Calculated properties

According to r²SCAN, tetragonal Mg7InSn2 (I4/mmm) has an elastic constant (C11) of 82.5 GPa, an elastic constant (C12) of 20.0 GPa, an elastic constant (C13) of 32.8 GPa, an elastic constant (C33) of 66.9 GPa, an elastic constant (C44) of 26.8 GPa and an elastic constant (C66) of 12.7 GPa.
According to r2SCAN+rVV10, monoclinic MnW2Se2S4 (Pc) has an elastic constant (C44) of 73.9 GPa, an elastic constant (C55) of 14.2 GPa, an elastic constant (C66) of 13.0 GPa, an elastic constant (C15) of 0.7 GPa, an elastic constant (C25) of -2.4 GPa and an elastic constant (C35) of -16.9 GPa.
According to r²SCAN, rhombohedral PdPt2Au (R-3m) has an elastic constant (C11) of 330 GPa, an elastic constant (C12) of 172 GPa, an elastic constant (C13) of 167 GPa, an elastic constant (C33) of 290 GPa, an elastic constant (C44) of 32.9 GPa and an elastic constant (C14) of 10.6 GPa.
At the r²SCAN level, tetragonal Ba2Ag3InGa4 (P-4m2) shows an elastic constant (C11) of 92.2 GPa, an elastic constant (C12) of 23.1 GPa, an elastic constant (C13) of 44.5 GPa, an elastic constant (C33) of 79.2 GPa, an elastic constant (C44) of 32.5 GPa and an elastic constant (C66) of 15.8 GPa.
At the r²SCAN level, Nb5Au (Cmmm) shows an elastic constant (C44) of 61.6 GPa, an elastic constant (C55) of 53.4 GPa and an elastic constant (C66) of 74.5 GPa.
According to r²SCAN, Cs2Al2Si3O10 (Fdd2) has an elastic constant (C44) of 20.9 GPa, an elastic constant (C55) of 18.3 GPa and an elastic constant (C66) of 41.5 GPa.
At the r²SCAN level, orthorhombic HfCoIr (Imma) shows an elastic constant (C44) of 86.2 GPa, an elastic constant (C55) of 135 GPa and an elastic constant (C66) of 71.4 GPa.
According to r2SCAN+rVV10, MnTaS4 (P2/m) has an elastic constant (C11) of 125 GPa, an elastic constant (C12) of 20.7 GPa, an elastic constant (C13) of 10.3 GPa, an elastic constant (C22) of 124 GPa, an elastic constant (C23) of 10.2 GPa and an elastic constant (C33) of 40.7 GPa.
According to r2SCAN+rVV10, Cs3SbBr6 (P42/m) has an elastic constant (C11) of 28.8 GPa, an elastic constant (C12) of 12.5 GPa, an elastic constant (C13) of 9.8 GPa, an elastic constant (C33) of 25.8 GPa, an elastic constant (C44) of 8.1 GPa and an elastic constant (C66) of 7.8 GPa.
At the r²SCAN level, trigonal Zr9O2N4 (P-3c1) shows an elastic constant (C11) of 365 GPa, an elastic constant (C12) of 113 GPa, an elastic constant (C13) of 119 GPa, an elastic constant (C33) of 358 GPa, an elastic constant (C44) of 114 GPa and an elastic constant (C14) of 4.8 GPa.
At the r2SCAN+rVV10 level, orthorhombic Cs3Bi5Cu2S10 (Pnnm) shows an elastic constant (C44) of 17.8 GPa, an elastic constant (C55) of 27.7 GPa and an elastic constant (C66) of 14.1 GPa.
According to r²SCAN, monoclinic Mo5C2 (C2/c) has an elastic constant (C46) of -9.8 GPa.
According to r²SCAN, rhombohedral Ti3N (R-3c) has an elastic constant (C11) of 282 GPa, an elastic constant (C12) of 109 GPa, an elastic constant (C13) of 104 GPa, an elastic constant (C33) of 302 GPa, an elastic constant (C44) of 90.8 GPa and an elastic constant (C14) of -21.9 GPa.
At the r²SCAN level, NaCaAlF6·H2O (P21/c) shows an elastic constant (C11) of 110 GPa, an elastic constant (C12) of 47.7 GPa, an elastic constant (C13) of 47.7 GPa, an elastic constant (C22) of 113 GPa, an elastic constant (C23) of 52.9 GPa and an elastic constant (C33) of 122 GPa.
At the r²SCAN level, orthorhombic Na3B20 (Cmmm) shows an elastic constant (C11) of 359 GPa, an elastic constant (C12) of 127 GPa, an elastic constant (C13) of 14.5 GPa, an elastic constant (C22) of 339 GPa, an elastic constant (C23) of 11.1 GPa and an elastic constant (C33) of 355 GPa.
At the r²SCAN level, Fe2NiGa inverse Heusler alloy shows an elastic constant (C11) of 231 GPa, an elastic constant (C12) of 151 GPa and an elastic constant (C44) of 137 GPa.
According to r²SCAN, Mg16PtAl12 (Cm) has an elastic constant (C11) of 102 GPa, an elastic constant (C12) of 31.5 GPa, an elastic constant (C13) of 36.3 GPa, an elastic constant (C22) of 90.1 GPa, an elastic constant (C23) of 45.2 GPa and an elastic constant (C33) of 94.3 GPa.
At the r2SCAN+U level, CrVO4-type TiPO4 shows an elastic constant (C44) of 95.3 GPa, an elastic constant (C55) of 89.4 GPa and an elastic constant (C66) of 60.8 GPa.
According to r²SCAN, monoclinic BaLa3Ir (C2/m) has an elastic constant (C11) of 36.6 GPa, an elastic constant (C12) of 15.8 GPa, an elastic constant (C13) of 10.4 GPa, an elastic constant (C22) of 42.1 GPa, an elastic constant (C23) of 11.7 GPa and an elastic constant (C33) of 34.7 GPa.
At the r2SCAN+rVV10 level, orthorhombic NaCdSb (Pnma) shows an elastic constant (C11) of 58.4 GPa, an elastic constant (C12) of 15.4 GPa, an elastic constant (C13) of 23.0 GPa, an elastic constant (C22) of 72.6 GPa, an elastic constant (C23) of 32.7 GPa and an elastic constant (C33) of 74.2 GPa.
At the r²SCAN level, Sc2Ir5GeB2 (P4/mbm) shows an elastic constant (C11) of 419 GPa, an elastic constant (C12) of 169 GPa, an elastic constant (C13) of 176 GPa, an elastic constant (C33) of 397 GPa, an elastic constant (C44) of 117 GPa and an elastic constant (C66) of 153 GPa.
At the r2SCAN+rVV10 level, triclinic C10H9AgF3N3O3S (P-1) shows an elastic constant (C24) of 2.2 GPa, an elastic constant (C25) of -3.9 GPa, an elastic constant (C26) of -8.1 GPa, an elastic constant (C34) of 0.2 GPa, an elastic constant (C35) of -3.4 GPa and an elastic constant (C36) of 1.3 GPa.
At the r²SCAN level, hexagonal Sc3Al4Si2 (P-62m) shows an elastic constant (C11) of 170 GPa, an elastic constant (C12) of 57.9 GPa, an elastic constant (C13) of 68.8 GPa, an elastic constant (C33) of 146 GPa and an elastic constant (C44) of 72.2 GPa.
At the r²SCAN level, tetragonal SrCoNiP2 (I-4m2) shows an elastic constant (C11) of 197 GPa, an elastic constant (C12) of 32.1 GPa, an elastic constant (C13) of 62.1 GPa, an elastic constant (C33) of 103 GPa, an elastic constant (C44) of 50.3 GPa and an elastic constant (C66) of 64.1 GPa.
According to r²SCAN, monoclinic Ag5Sn (C2/m) has an elastic constant (C46) of -14.3 GPa.
At the r2SCAN+rVV10 level, C4H10N3O5P (P-1) shows an elastic constant (C44) of 10.9 GPa, an elastic constant (C55) of 8.2 GPa, an elastic constant (C66) of 4.3 GPa, an elastic constant (C14) of 1.9 GPa, an elastic constant (C15) of -0.3 GPa and an elastic constant (C16) of 0.7 GPa.
According to r²SCAN, orthorhombic AuHfN (Pmmn) has an elastic constant (C44) of 27.1 GPa, an elastic constant (C55) of 28.8 GPa and an elastic constant (C66) of 161 GPa.
At the r²SCAN level, tetragonal CuGa4Al (I4/mcm) shows an elastic constant (C11) of 136 GPa, an elastic constant (C12) of 41.8 GPa, an elastic constant (C13) of 55.0 GPa, an elastic constant (C33) of 157 GPa, an elastic constant (C44) of 26.7 GPa and an elastic constant (C66) of 31.8 GPa.
At the r²SCAN level, orthorhombic Mn3Pd3Pt2 (Cmmm) shows an elastic constant (C11) of 228 GPa, an elastic constant (C12) of 151 GPa, an elastic constant (C13) of 142 GPa, an elastic constant (C22) of 227 GPa, an elastic constant (C23) of 124 GPa and an elastic constant (C33) of 221 GPa.
According to r2SCAN+rVV10, monoclinic La4As2PS (P2/m) has an elastic constant (C44) of 62.0 GPa, an elastic constant (C55) of 61.9 GPa, an elastic constant (C66) of 47.4 GPa, an elastic constant (C15) of -21.8 GPa, an elastic constant (C25) of 20.9 GPa and an elastic constant (C35) of -0.1 GPa.
According to r²SCAN, tetragonal Zr2VPdN (P4/mmm) has an elastic constant (C11) of 345 GPa, an elastic constant (C12) of 94.4 GPa, an elastic constant (C13) of 91.6 GPa, an elastic constant (C33) of 334 GPa, an elastic constant (C44) of 65.3 GPa and an elastic constant (C66) of 92.7 GPa.
At the r2SCAN+U level, monoclinic MnFeNb4O12 (P21) shows an elastic constant (C44) of 60.7 GPa, an elastic constant (C55) of 69.9 GPa, an elastic constant (C66) of 56.6 GPa, an elastic constant (C15) of 1.5 GPa, an elastic constant (C25) of 1.0 GPa and an elastic constant (C35) of 0.6 GPa.